| compound | space group | method | result |
|---|---|---|---|
| Br4Cl2Cs2V | Fmmm, #69 | r2SCAN+U+rVV10 | magnetic moment per formula unit 1.00 μB |
| B3Ca4KO9 | Ama2, #40 | DFT (PBEsol) | total magnetic moment 0.00 μB per formula unit |